Crystal  Symmetry  Method  Result
HfZrO  P2/m  HSE  unit cell volume (6 atoms) 93.10 Å³
FeSnIrO6  P-31c  r²SCAN+U  unit cell volume 198.7 Å³; number of formula units Z 2
O8 Si1 Ti3  C2/m  GGA-PBE  unit cell volume 240.6 Å³; number of atoms in the cell 24
Fe3 O8 P2  Pbca  r²SCAN+U  unit cell volume (52 atoms) 666.6 Å³; volume per atom 12.82 Å³
ZrCuSiAs-type LaZnAsO  P4/nmm  r²SCAN  unit cell volume (8 atoms) 152.2 Å³
LuWO4  P2/c  r²SCAN  unit cell volume 141.0 Å³; number of atoms in the cell 12; volume per atom 11.75 Å³
In3 Lu3 Ni2 Pd1  P-62m  r²SCAN  unit cell volume (9 atoms) 176.8 Å³
Ge4 Se1 Te3  Pm-3m  HSE  unit cell volume 204.1 Å³; number of formula units Z 1; volume per atom 25.51 Å³
tetragonal GeO2  -  revPBE  unit cell volume (Z = 2) 59.58 Å³
Ni6 Ta1 V1  Cmmm  GGA-PBEsol  unit cell volume 181.8 Å³; number of formula units Z 2
Fe3 Si4 Th2  Cmcm  r²SCAN  unit cell volume 601.9 Å³; number of atoms in the cell 36
Ba4 Cu3 Si20  Pm-3n  r²SCAN  unit cell volume (54 atoms) 1103 Å³
Ag1 P1 Zn1  F-43m  r²SCAN  unit cell volume 211.9 Å³; number of formula units Z 4; volume per atom 17.66 Å³
Cd2 La1 Ni1  Cmcm  BEEF-vdW  unit cell volume 364.4 Å³; number of formula units Z 4; volume per atom 22.78 Å³
Cd1 Cs1 K1 Mg1 Sb2  Pmm2  DFT-LDA  unit cell volume (6 atoms) 196.0 Å³; volume per atom 32.67 Å³
As1 Li1 Na2  P6_3/mmc  GGA-PBE  unit cell volume 176.2 Å³; number of formula units Z 2
Cd1 P2 Pb1  I-42d  r²SCAN  unit cell volume 433.1 Å³; number of atoms in the cell 16
Cr5 P3  P6_3/mcm  r²SCAN  unit cell volume 190.4 Å³; number of atoms in the cell 16
Ge9Si  R3m  PET-OMAD-S (machine-learned potential)  unit cell volume (hexagonal axes, 30 atoms) 673.7 Å³
Al1 Mg6 Na3 O24 P6  R-3c  r²SCAN  unit cell volume (hexagonal axes, 240 atoms) 2383 Å³
C5 Si4 Sn1  Imm2  PET-OMat-S (machine-learned potential)  unit cell volume (20 atoms) 229.9 Å³; volume per atom 11.49 Å³
Br2 Pd1  Pa-3  HSE  unit cell volume 269.1 Å³; number of formula units Z 4
C1 Ti2 Zr1  Pmmn  r²SCAN  unit cell volume 125.0 Å³; number of formula units Z 2
Fe1 Ga6 Ge6 Tb4  Im-3m  r²SCAN  unit cell volume 634.4 Å³; number of atoms in the cell 34